Simulation summary

compound & symmetry & theory & formation enthalpy [eV atom⁻¹] \\
\hline
Pd3IrSe8 & R-3m & r2SCAN+rVV10 & -0.30 \\